[DFT-HSE06] SrNpVO6 in P312: computed smallest valence-to-conduction band separation at the same k-point = 2.44 eV
[DFT-HSE06] trigonal V₂YbRb₃O₈ in P-3m1: computed smallest valence-to-conduction band separation at the same k-point = 4.76 eV
[DFT-HSE06] tetragonal UBaNaO₄ in I4mm: computed smallest valence-to-conduction band separation at the same k-point = 3.65 eV
[DFT-HSE06] CsCrP2Se3S4 in C2: computed smallest valence-to-conduction band separation at the same k-point = 2.83 eV